First-principles data

formula, space group, functional, net magnetic moment [μB per formula unit]
Sr2RuNbO6, "P4/mmm, #123", DFT-r2SCAN, 1.21